Calculated properties

* hexagonal Ru2Ni [P-62m]: DFT (r2SCAN) ρ0λ along c 5.467 10⁻¹⁶ Ω m²
* tetragonal WNi3Cu2 [P4/mmm], on the lattice of WNi3Zn2: DFT (PBEsol) ρ0λ along c 9.852 10⁻¹⁶ Ω m²
* rhombohedral Hf2Ti3Rh [R-3m]: DFT (r2SCAN) ρ0λ along c 13.76 10⁻¹⁶ Ω m²
* trigonal RuCoNiAl3 [P3m1]: DFT (r2SCAN) ρ0λ along c 16.24 10⁻¹⁶ Ω m²
* Hf2Rh [I4/mcm]: DFT (r2SCAN) ρ0λ along c 13.88 10⁻¹⁶ Ω m²